Calculated properties

Compound; Space group; Method; Result
Y3AgAl3Ge2; P-62m; optB88-vdW; "unit cell volume 185.4 Å³; number of atoms in the cell 9"
Ag2AlO2; P-3m1; r2SCAN; cell volume (Z = 1) 61.30 Å³
BaSn2Te3; P-3m1; PET-OMat-S (machine-learned potential); cell volume (Z = 2) 441.6 Å³
ZnAlGaSe4; I-4; PBEsol; "volume of the conventional unit cell 330.0 Å³; number of formula units Z 2"